DFT results

PET-OMat-S (machine-learned potential) predicts that Mn2Ru3 [Immm, orthorhombic] (remark: not the ground state) has a unit cell volume (10 atoms) of 130.4 Å³.

r2SCAN predicts that Li2Se3Si [Cmc2_1, orthorhombic] has a unit cell volume of 553.2 Å³ and a number of formula units Z of 4.

PBE+D3(BJ) gives ordered AlP0.2As0.2Sb0.6 [R3m, rhombohedral] a unit-cell volume (hexagonal axes, 30 atoms) of 780.1 Å³.

r2SCAN gives Mg2HgZnS4 [I-42m] a conventional cell volume of 361.3 Å³, a number of formula units Z of 2 and a volume per atom of 22.58 Å³.